DFT results

At the r2SCAN level, YNi4Sn (space group F-43m) shows a states at Fermi level with spin-orbit coupling of 0.82 per eV per atom.

At the r²SCAN+rVV10 level, Y2AgBi4 (space group P-4m2) shows a states at Fermi level with spin-orbit coupling of 0.42 per eV per atom.

At the r2SCAN level, Sr2Au5Zn2 (space group P4/mmm) shows a states at Fermi level with spin-orbit coupling of 0.29 per eV per atom.

At the r2SCAN level, monoclinic CaCuAu₄ (space group C2/m) shows a states at Fermi level with spin-orbit coupling of 0.26 per eV per atom.